DFT results

| crystal | space group | functional | charge gap of the paramagnetic DMFT solution [eV] | DMFT mass enhancement | electronic specific heat coefficient γ per formula unit from dynamical mean-field theory [mJ/(mol K²)] | highest DMFT-calculated instantaneous local moment along the quantization axis [μB] | maximum persistent local magnetic moment along one axis in the paramagnetic state (DMFT) [μB] | experimental value |
|---|---|---|---|---|---|---|---|---|
| 2H-NbSe2 | P6_3/mmc | PBEsol+DMFT at 600 K with a fixed double counting, paramagnetic | 0.0 | 1.21 | 8.5 | 1.71 | 0.29 | band gap = 0 eV (a metal, no gap), Sommerfeld coefficient = 18.51 mJ/(mol K²) (2H) |